r2SCAN+rVV10 predicts that ZnSnSe2 (#140) has a unit cell volume (Z = 4) of 356.8 Å³.
r2SCAN+rVV10 predicts that Cs4BaI6 (#123) has a unit cell volume of 511.6 Å³ and a number of atoms in the cell of 11.
MACE-MPA-0 (machine-learned potential) gives Mg3ZnO4 (Pmmm) a unit cell volume of 78.24 Å³, a number of atoms in the cell of 8 and a volume per atom of 9.780 Å³.
rev-vdW-DF2 predicts that YbAs (Fm-3m) has a unit cell volume of 191.0 Å³ and a number of formula units Z of 4.
r2SCANh gives Li2ZnBr4 (I-4) a unit cell volume (Z = 2) of 376.9 Å³ and a volume per atom of 26.92 Å³.
DFT-PBEsol predicts that Cs2SrMnI4Br2 (#139) has a unit cell volume of 808.3 Å³, a number of formula units Z of 2 and a volume per atom of 40.42 Å³.
r2SCAN+U+rVV10 gives TlCoMnCl6 (P1) a unit cell volume of 234.7 Å³ and a number of atoms in the cell of 9.
DFT (r2SCAN) predicts that Mg3Hf2Ni2 (#65) has a unit cell volume (Z = 2) of 262.9 Å³ and a volume per atom of 18.78 Å³.
DFT-PBE gives fluorite CaF2 a unit cell volume (Z = 4) of 168.2 Å³ and a volume per atom of 14.02 Å³.
PET-OMat-S (machine-learned potential) predicts that PtNiGe2 (#26) has a unit cell volume of 121.9 Å³ and a number of atoms in the cell of 8.
HISS predicts that LaZnSi (#194) has a unit cell volume of 135.0 Å³ and a number of atoms in the cell of 6.
DFT-PBEsol predicts that Al2Co (#123) has a unit cell volume of 43.96 Å³ and a number of formula units Z of 1.
hybrid DFT (HSE06) predicts that CaYPt2 (P4/mmm) has a unit cell volume (Z = 1) of 85.74 Å³.
SevenNet-l3i5 (machine-learned potential) predicts that RbLi2AsCl6 (#148) has a unit cell volume (hexagonal axes, 30 atoms) of 856.4 Å³ and a volume per atom of 28.55 Å³.
DFT (r2SCAN) predicts that Ag2HgGeS2TeSe (#1) has a unit cell volume of 206.4 Å³ and a number of formula units Z of 1.
PET-OMAD-S (machine-learned potential) predicts that Hg2Zn2S3Te (#156) has a unit cell volume of 192.1 Å³ and a number of atoms in the cell of 8.